Simulation summary

Q: What does DFT (PBEsol) give for MnBi2S4 (manganese bismuth sulfide) (I4_1/amd, no. 141)?
A: The lattice parameter a is 7.861 angstrom and the lattice parameter c is 11.10 angstrom.

Task: estimate the r2SCAN meta-GGA result for CaPd3Sb2 (calcium palladium antimonide) (C2/m, no. 12).
Answer: lightness (L*) 73, colour parameter a* 5, b* coordinate in CIELAB colour space 7 and C* value in CIELAB color space 9